Calculated properties

Task: estimate the DFT (r2SCAN) result for ordered Ta₀.₃Nb₀.₇ (space group C2/m, #12).
Answer: lattice parameter a 13.63 Å, unit-cell edge length b 4.667 Å, lattice parameter c 5.725 Å, mass per unit volume 11.00 g/cm³, avg. NN distance rNN 2.847 Å and angle between the a and c axes of the conventional cell 98.26 deg

Q: What does DFT (r2SCAN) give for BaFeP₂Rh (space group I4̄m2, #119) (+1% uniaxial strain along [001])?
A: The lattice parameter a is 3.867 Å, the lattice parameter c is 12.72 Å, the mass per unit volume is 6.252 g/cm³, the avg. NN distance rNN is 2.491 Å, the shortest Ba–X distance (X in the first shell) is 3.384 Å and the d_max from Ba to its first coordination shell is 4.365 Å.

Q: What does DFT (r2SCAN) give for the point defect W_Hf (14-fold site) in Al₂Cu₃Hf₂Ni (space group P3m1, #156) (1 in 8)?
A: The lattice parameter a is 4.141 Å, the lattice parameter c is 7.839 Å, the average of the 14 shortest interatomic distances from the doping site is 2.814 Å and the relative change in mean atomic volume is -1.404 %.

Q: What does r2SCAN+D3(BJ) give for O₈Rb (space group P4/mmm, #123)?
A: The lattice parameter a is 5.063 Å and the lattice parameter c is 5.409 Å.